crystal & symmetry & system & method & remark & result & measured \\
\hline
CdHg3Te4 & I-42m & at 1 GPa & Stillinger-Weber (force field) & - & cell volume per atom 33.0 A^3/atom & - \\
tetragonal In$_2$ZnTi$_5$ & I4/mmm & - & DFT-r2SCAN & - & d$_{NN}$(Ti–Ti) 2.86 angstrom; d$_{NN}$(Ti–Zn) 2.86 angstrom; d$_{NN}$(In–In) 2.89 angstrom & - \\
triclinic Bi$_2$ZnF$_{12}$ & P$\bar{1}$ & free-standing 2D crystal, 1 layer & r2SCAN+D3(BJ)+SOC & - & calculated band gap E$_g$ 3.10 eV & - \\
orthorhombic TiCuNaS$_3$ & Pnma & aluminum substituting for titanium, in the growth that favours it most & r2SCAN with HSE06 band edges & further charges may be stable & formation energy at the VBM for charge state 0 0.64 eV; formation energy at the VBM for charge state -1 1.15 eV & - \\
monoclinic Au$_2$Ba$_3$Si$_4$ & C2/m & - & DFT-r2SCAN & - & stiffness matrix element C$_{11}$ 95.5 GPa; stiffness matrix element C$_{12}$ 41.9 GPa; stiffness matrix element C$_{13}$ 37.1 GPa; stiffness matrix element C$_{22}$ 95.0 GPa; stiffness matrix element C$_{23}$ 46.1 GPa; stiffness matrix element C$_{33}$ 102 GPa & - \\
triclinic C$_{12}$H$_{14}$ClN$_4$O$_7$Re & P$\bar{1}$ & - & r2SCAN+rVV10 & - & ΔE$_{hull}$ 423 meV atom⁻¹; cohesive energy 4.71 eV atom⁻¹; calculated density 2.21 g/cm3; formation energy per atom including spin-orbit coupling -0.251 eV atom⁻¹ & - \\
rhombohedral samarium oxyfluoride & - & - & r2SCAN shifted to the HSE06 gap & - & refractive index for 589 nm light polarised normal to the c axis 1.83; index of refraction along c at a wavelength of 589 nm 1.80 & SmOF (phase not stated): refractive index = 1.82 (at 589 nm) \\
monoclinic GaInZnTe$_2$Se$_2$ & C2 & conduction electrons & HSE06 + spin-orbit coupling & - & thermopower at 900 K for a doping level of 1e+18 cm⁻³ -502 μV K⁻¹; thermopower at 900 K for a doping level of 1e+19 cm⁻³ -307 μV K⁻¹; thermopower at 900 K for a doping level of 1e+20 cm⁻³ -137 μV K⁻¹ & - \\
KNaPuCl6 & Cm & +3% biaxial strain in the (001) plane & BEEF-vdW & - & net magnetization 0.44 Bohr magnetons per atom & - \\
trigonal CoBr$_2$ (cobalt(II) bromide) & P$\bar{3}$m1 & - & DFT-r2SCAN & - & C$_{33}$ 20.1 GPa; C$_{44}$ 2.4 GPa & - \\
tetragonal Eu$_4$As$_2$O(001) slab & I4/mmm & Eu termination above As & r2SCAN+rVV10 & - & work function 2.09 eV & - \\
tetragonal Pt$_9$VHf$_2$ & P4/mmm & - & DFT-r2SCAN & - & d$_{NN}$(Pt–Pt) 2.77 angstrom; d$_{NN}$(V–Pt) 2.77 angstrom; d$_{NN}$(Hf–Pt) 2.81 angstrom & - \\